formula & space group & functional & result \\
\hline
monoclinic Ba4TiSnO8 & C2/m & DFT (LDA) & volume of the conventional unit cell 430.0 Å³; number of formula units Z 2 \\
tetragonal MgFeCoP2 & I-4m2 & DFT (r2SCAN) & unit-cell volume (10 atoms) 125.5 Å³ \\
Eu2SiSe4 & P21 & r²SCAN+rVV10 & unit cell volume (Z = 2) 372.7 Å³; volume per atom 26.62 Å³ \\
trigonal Al5InN6 & P31m & DFT (PBE) & conventional cell volume (12 atoms) 137.0 Å³; volume per atom 11.42 Å³ \\
HfGe2O6 & P-31m & DFT (r2SCAN) & unit cell volume (9 atoms) 92.97 Å³ \\
tetragonal MnAlSn & I4mm & hybrid DFT (HSE06) & unit-cell volume (Z = 2) 89.81 Å³; volume per atom 14.97 Å³ \\
Si2O3(SO4) & C2 & r²SCAN0 & unit cell volume 284.8 Å³; number of atoms in the cell 20 \\
monoclinic NaF·3H2O & Cm & r²SCAN+rVV10 & volume of the unit cell 175.1 Å³; number of atoms in the cell 22 \\